Simulation summary

Q: What does HSE06 give for Ba5In (P4/mmm) (+2.4% biaxial strain in the (100) plane, other dimensions held)?
A: The lowest optical phonon at the zone centre (negative if imaginary) is 19.81 cm⁻¹.

Q: What does SevenNet-0 (machine-learned potential) give for Pb₂Ga₂KCs (P4mm)?
A: The lowest optical phonon at the zone centre (negative if imaginary) is 25.33 cm⁻¹.

Task: estimate the vdW-DF-C09 result for Cu₂CaSe₂ (P3̄m1).
Answer: lowest optical phonon at the zone centre (negative if imaginary) 67.49 cm⁻¹

Task: estimate the PBEsol result for Ag2RbPS4 (I-42m).
Answer: lowest optical phonon at the zone centre (negative if imaginary) 28.65 cm⁻¹, mean electronic relative permittivity 6.329, long-wavelength refractive index (mean over directions) 2.516 and birefringence (extraordinary less ordinary index) -0.163

Q: What does rVV10 give for Sn2ZrS2Se4 (P-3m1)?
A: The lowest optical phonon at the zone centre (negative if imaginary) is 19.66 cm⁻¹.

Task: estimate the HSE06 result for Zn₂STe (P3m1) (ε_biax = -2.4% in the (112̄0) plane).
Answer: lowest optical phonon at the zone centre (negative if imaginary) 28.67 cm⁻¹

Task: estimate the PET-OMat-S (machine-learned potential) result for V₂Nb₃CN₄ (P3m1).
Answer: lowest optical phonon at the zone centre (negative if imaginary) 105.9 cm⁻¹

Q: What does PBEsol give for Cd₈S₅Te₃ (P3m1)?
A: The lowest optical phonon at the zone centre (negative if imaginary) is 16.44 cm⁻¹, the mean lattice thermal conductivity at 300 K is 2.597 W/(m K), the lattice thermal conductivity across the c axis at 300 K is 2.977 W/(m K) and the mean lattice thermal conductivity at 300 K with a single isotope of each element is 2.651 W/(m K).

Q: What does r2SCAN give for tetragonal strontium hafnium oxide (+4.5% biaxial strain parallel to (100), zero out-of-plane strain)?
A: The lowest optical phonon at the zone centre (negative if imaginary) is -55.18 cm⁻¹, the mean electronic relative permittivity is 4.081 and the long-wavelength refractive index (mean over directions) is 2.020.

Q: What does PBEsol give for In₄GaAs₅ (Cm)?
A: The lowest optical phonon at the zone centre (negative if imaginary) is 46.77 cm⁻¹.

Q: What does PET-OMat-S (machine-learned potential) give for Zr5VC6 (P-3m1)?
A: The lowest optical phonon at the zone centre (negative if imaginary) is 95.35 cm⁻¹.

Task: estimate the HSE06 result for YIr2Ga2 (I4/mmm).
Answer: lowest optical phonon at the zone centre (negative if imaginary) 96.14 cm⁻¹

Task: estimate the PBEsol result for ScTi3Sb2P2 (P3m1).
Answer: lowest optical phonon at the zone centre (negative if imaginary) 91.70 cm⁻¹

Q: What does PBEsol give for Y₂H₂O₂SeS (Pm) (fixed In₂H₂O₂SeS cell)?
A: The lowest optical phonon at the zone centre (negative if imaginary) is 25.89 cm⁻¹, the mean electronic relative permittivity is 4.904 and the long-wavelength refractive index (mean over directions) is 2.215.

Task: estimate the MACE-MPA-0 (machine-learned potential) result for SrPtO3 (Cmcm).
Answer: lowest optical phonon at the zone centre (negative if imaginary) 80.69 cm⁻¹

Task: estimate the PBEsol result for SrGa2O4 (C2).
Answer: lowest optical phonon at the zone centre (negative if imaginary) 55.64 cm⁻¹, mean electronic relative permittivity 3.460 and long-wavelength refractive index (mean over directions) 1.860

Q: What does HSE06+D3 give for YLiCl₄ (C2/m)?
A: The lowest optical phonon at the zone centre (negative if imaginary) is 69.96 cm⁻¹.

Task: estimate the PBEsol result for LaBi2O4Br (P4/mmm).
Answer: lowest optical phonon at the zone centre (negative if imaginary) 53.00 cm⁻¹, mean lattice thermal conductivity at 300 K 5.649 W/(m K), lattice thermal conductivity across the c axis at 300 K 7.928 W/(m K) and mean lattice thermal conductivity at 300 K with a single isotope of each element 5.665 W/(m K)

Q: What does r2SCAN give for BiLaO₄ (I4₁/a)?
A: The lowest optical phonon at the zone centre (negative if imaginary) is 58.47 cm⁻¹, the mean electronic relative permittivity is 5.017 and the long-wavelength refractive index (mean over directions) is 2.240.

Q: What does MACE-MPA-0 (machine-learned potential) give for AlCoRu (Cmcm)?
A: The lowest optical phonon at the zone centre (negative if imaginary) is -56.98 cm⁻¹.

Q: What does LDA give for yttrium sesquioxide (P6₃/mmc)?
A: The lowest optical phonon at the zone centre (negative if imaginary) is -74.93 cm⁻¹.

Q: What does PET-MAD-S 1.6 (machine-learned potential) give for IrNaTl₂F₆ (Fm3̄m)?
A: The lowest optical phonon at the zone centre (negative if imaginary) is 48.18 cm⁻¹.

Task: estimate the PBEsol result for Y4Au3Sb (I4/mmm).
Answer: lowest optical phonon at the zone centre (negative if imaginary) 26.83 cm⁻¹

Q: What does PET-OMAD-S (machine-learned potential) give for TiTa₃CN₃ (P4mm)?
A: The lowest optical phonon at the zone centre (negative if imaginary) is 87.53 cm⁻¹.

Task: estimate the r2SCAN result for LiLaSTe (R3̄m) (+1.5% biaxial strain parallel to (101̄0), zero out-of-plane strain).
Answer: lowest optical phonon at the zone centre (negative if imaginary) 52.72 cm⁻¹

Q: What does MACE-MPA-0 (machine-learned potential) give for LaLuCu2O2Se2 (P4mm)?
A: The lowest optical phonon at the zone centre (negative if imaginary) is 25.96 cm⁻¹.

Q: What does SevenNet-l3i5 (machine-learned potential) give for 15R-carborundum?
A: The lowest optical phonon at the zone centre (negative if imaginary) is 141.6 cm⁻¹.

Task: estimate the PBEsol result for CoFeAs (F-43m).
Answer: lowest optical phonon at the zone centre (negative if imaginary) 239.3 cm⁻¹

Q: What does HSE06 give for Zn₄BeS₃Te₂ (R3m) (ε_biax = -1% in the (101̄0) plane)?
A: The lowest optical phonon at the zone centre (negative if imaginary) is 34.34 cm⁻¹.

Task: estimate the PET-OMat-S (machine-learned potential) result for Al₂InNSb₂ (Cm).
Answer: lowest optical phonon at the zone centre (negative if imaginary) 32.04 cm⁻¹

Task: estimate the HSE06 result for Ga₂In₂PSb₃ (P3m1).
Answer: lowest optical phonon at the zone centre (negative if imaginary) 32.84 cm⁻¹

Task: estimate the rVV10 result for 1T-zirconium disulphide (P3̄m1).
Answer: lowest optical phonon at the zone centre (negative if imaginary) 142.2 cm⁻¹, mean lattice thermal conductivity at 300 K 10.07 W/(m K), lattice thermal conductivity across the c axis at 300 K 13.34 W/(m K) and mean lattice thermal conductivity at 300 K with a single isotope of each element 10.22 W/(m K)
When ZrS2 (P-3m1) is measured, the thermal conductivity is 2.22 W/(m K).